[rVV10] Nb₂W₂O₁₁ [R3̄m], sheet, 1 layer: cleavage energy E_cl = 0.57 J/m²
[r2SCAN+D3(BJ)+SOC] TeSe₂ [C2], sheet, 3 layers: cleavage energy E_cl = 0.39 J/m²
[r2SCAN+rVV10] Pt2SSe2Te [P21], sheet, 2 layers: cleavage energy E_cl = 0.42 J/m²
[rVV10] V₂O₅ [P2₁/c], sheet, 2 layers: cleavage energy E_cl = 0.37 J/m²